Simulation summary

Fe2Ir5Ni2 (No. 12)
functional: PET-OMat-S (machine-learned potential)
remark: not the ground state
cell volume V (18 atoms): 239.0 Å³